r²SCAN gives Cr₂KO₈Tb [P2₁2₁2₁, No. 19] a cell volume of 706.6 Å³ and a number of formula units Z of 4.
r²SCAN gives Al₃TaTi₂ [Cmmm, No. 65] a unit cell volume of 193.9 Å³ and a number of atoms in the cell of 12.